Simulation summary

| crystal | space group | system | theory | calculated band gap [eV] |
|---|---|---|---|---|
| PbCd₂S₃ | C2/c | in the unit cell of PbCd₂Se₃ | HSE | 1.36 |
| Ba2As | Fm-3m | - | HISS+SOC | 0.00 |
| NaZn₂AlS₄ | I4̄2m | - | DSH | 4.47 |
| K₂TiCl₅ | P4/mmm | - | GGA-PBEsol | 0.00 |